Simulation summary

r2SCAN shifted to the HSE06 gap gives Au2SrO4 (I41/a) a direct absorption onset at α = 1 μm⁻¹ of 3.64 eV, a calculated blueshift of the absorption onset from the bandgap of 0.39 eV, a direct absorption onset at α = 10 μm⁻¹ of 4.27 eV, a direct absorption coefficient at 589 nm of 0.00 per μm and a η_max of an ideal 0.5 μm thick solar cell (direct transitions only) of 1.1 %.
r2SCAN+U shifted to the HSE06 gap gives Mo2BaF8 (Immm) a direct absorption onset at α = 1 μm⁻¹ of 4.63 eV, a calculated blueshift of the absorption onset from the bandgap of 0.41 eV, a direct absorption onset at α = 10 μm⁻¹ of 5.14 eV, a direct absorption coefficient at 589 nm of 0.00 per μm and a η_max of an ideal 0.5 μm thick solar cell (direct transitions only) of 0.0 %.
r2SCAN+rVV10 shifted to the HSE06 gap predicts that UBr2Cl2 (C2/m) has a direct absorption onset at α = 1 μm⁻¹ of 3.00 eV, a calculated blueshift of the absorption onset from the bandgap of 0.04 eV, a direct absorption onset at α = 10 μm⁻¹ of 4.71 eV, a direct absorption coefficient at 589 nm of 0.00 per μm and a η_max of an ideal 0.5 μm thick solar cell (direct transitions only) of 4.2 %.
r2SCAN shifted to the HSE06 gap gives RbVO8I2 (P-1) a direct absorption onset at α = 1 μm⁻¹ of 4.34 eV, a calculated blueshift of the absorption onset from the bandgap of 0.09 eV, a direct absorption onset at α = 10 μm⁻¹ of 4.73 eV, a direct absorption coefficient at 589 nm of 0.00 per μm and a η_max of an ideal 0.5 μm thick solar cell (direct transitions only) of 0.0 %.
r2SCAN+rVV10 shifted to the HSE06 gap gives C15H11BrO2S (P-1) a direct absorption onset at α = 1 μm⁻¹ of 3.58 eV, a calculated blueshift of the absorption onset from the bandgap of 0.03 eV, a direct absorption onset at α = 10 μm⁻¹ of 3.61 eV, a direct absorption coefficient at 589 nm of 0.00 per μm and a η_max of an ideal 0.5 μm thick solar cell (direct transitions only) of 1.0 %.
r2SCAN shifted to the HSE06 gap gives scheelite-type MoRaO4 a direct absorption onset at α = 1 μm⁻¹ of 5.80 eV, a calculated blueshift of the absorption onset from the bandgap of 0.16 eV, a direct absorption onset at α = 10 μm⁻¹ of 5.90 eV, a direct absorption coefficient at 589 nm of 0.00 per μm and a η_max of an ideal 0.5 μm thick solar cell (direct transitions only) of 0.0 %.
r2SCAN shifted to the HSE06 gap gives CrBaIO6 (P312) a direct absorption onset at α = 1 μm⁻¹ of 3.84 eV, a calculated blueshift of the absorption onset from the bandgap of 0.29 eV, a direct absorption onset at α = 10 μm⁻¹ of 4.34 eV, a direct absorption coefficient at 589 nm of 0.00 per μm and a η_max of an ideal 0.5 μm thick solar cell (direct transitions only) of 0.2 %.
r2SCAN+U shifted to the HSE06 gap gives GaNiAgF6 (P-31c) a direct absorption onset at α = 1 μm⁻¹ of 5.09 eV, a calculated blueshift of the absorption onset from the bandgap of 0.77 eV, a direct absorption onset at α = 10 μm⁻¹ of 5.46 eV, a direct absorption coefficient at 589 nm of 0.00 per μm and a η_max of an ideal 0.5 μm thick solar cell (direct transitions only) of 0.0 %.